DFT results

Task: estimate the DFT (r2SCAN) result for monoclinic K<sub>2</sub>B<sub>2</sub>S<sub>7</sub> in C2/c.
Answer: calculated E<sub>g</sub> (direct) 3.02 eV

Q: What does DFT (LDA) give for trigonal ZnSnSeO<sub>6</sub> in P312?
A: The polycrystalline shear modulus in the Voigt-Reuss-Hill approximation is 50.27 GPa, the Young's modulus (Voigt–Reuss–Hill average) is 136.0 GPa, the elastic tensor component C<sub>11</sub> is 311.7 GPa, the elastic tensor component C<sub>12</sub> is 165.6 GPa and the elastic tensor component C<sub>13</sub> is 77.51 GPa.

Q: What does HSE06+SOC give for electron transport in cubic sodium chlorate (remark: The electrons are so heavy that they may hop rather than move in bands, which the calculation assumes)?
A: The thermoelectric power at 300 K and a carrier density of 1e+18 cm⁻³ is -808 uV/K, the thermoelectric power at 300 K and a carrier density of 1e+19 cm⁻³ is -610 uV/K, the thermoelectric power at 300 K and a carrier density of 1e+20 cm⁻³ is -411 uV/K and the thermoelectric power at 300 K and a carrier density of 1e+21 cm⁻³ is -212 uV/K.

Q: What does DD-RSH-CAM give for a native Ba interstitial in cubic barium fluoride in Fm-3m (remark: further charges may be stable)?
A: The charge-state transition level (2+/+) referenced to the VBM is 10.08 eV, the charge-state transition level (2+/+) under the CBM is 2.38 eV, the charge-state transition level (+/0) referenced to the VBM is 10.49 eV and the charge-state transition level (+/0) under the CBM is 1.97 eV.

Q: What does an optimally tuned hybrid give for Na4TiO4 in P-1?
A: The calculated energy band gap is 6.4 eV.

Task: estimate the r2SCAN shifted to the HSE06 gap result for orthorhombic FrCuO<sub>2</sub> in Cmcm.
Answer: n (E ∥ a, λ = 589 nm) 1.65, n<sub>b</sub>(589 nm) 1.99 and refractive index along the c axis at 589 nm 2.22

Task: estimate the DFT (r2SCAN) result for tetragonal SrMgZnIn<sub>2</sub> in I-4m2.
Answer: magnitude of e²qQ/h at the Mg site 3.47 MHz, max. NQR freq. (Mg) 1.04 MHz, electric field gradient (EFG) V<sub>zz</sub> at zinc nuclei -0.71 ×10²¹ V/m², EFG asymmetry parameter η at the Zn site 0.00, magnitude of e²qQ/h at the Zn site 2.08 MHz and max. NQR freq. (Zn) 0.624 MHz

Experimentally, FeF3 (pyrochlore, Fd-3m) has an ordered moment of 3.32 μB (for Fe, neutron diffraction).
Task: estimate the GAM result for FeF3 in I41/amd.
Answer: largest local spin magnetic moment μ<sub>spin</sub> 4.167 μ_B

Q: What does DFT (r2SCAN) give for FePdNi6 in P4/mmm?
A: The average volume per atom is 11 Å^3/atom.

Task: estimate the DFT (r2SCAN) result for orthorhombic TiTa<sub>2</sub>Rh<sub>5</sub> in Pbam.
Answer: DOS at the Fermi level 0.72 per eV per atom

Task: estimate the r2SCAN+rVV10 result for the TiN (001)/MgSiN<sub>2</sub> (010) (β-NaFeO2 structure) interface.
Answer: film–substrate separation 2.20 Å

Task: estimate the DFT (r2SCAN) result for orthorhombic MoAl<sub>6</sub> in Cmcm.
Answer: Mo 4d partial density of states at the Fermi level per eV per Mo atom 0.92 and Al 3p partial density of states at the Fermi level per eV per Al atom 0.21